{"formula": "NbSBr2", "sg": "C2", "xc": "rev-vdW-DF2", "unit cell volume (16 atoms) [Å³]": 416.5, "volume per atom [Å³]": 26.03}
{"formula": "Zn4MgO5", "sg": "I-4m2", "xc": "rigid-ion Morse (force field)", "unit cell volume [Å³]": 234.9, "number of formula units Z": 2}